First-principles data

zircon-type LuVO4 (I41/amd) / HSE06 hybrid DFT / volume of the unit cell 307.4 Å³ / number of formula units Z 4
orthorhombic SrPtSn (Pnma, no. 62) / DFT (PBE) / volume of the unit cell 299.0 Å³ / number of formula units Z 4
ilmenite CoTiO3 / rigid-ion Morse (force field) / volume of the unit cell (hexagonal axes, Z = 6) 318.0 Å³
tetragonal Rb2WSCl5 (I4mm, no. 107) / r2SCAN+U+rVV10 / volume of the unit cell 484.0 Å³ / number of formula units Z 2